crystal	symmetry	theory	result
I4PtSr4	C2/m	r2SCAN+rVV10	density of states at the Fermi energy 0.21 per eV per atom
Sc3CuAl3Sn2	P-62m	r²SCAN	theoretical band gap E_g 0.00 eV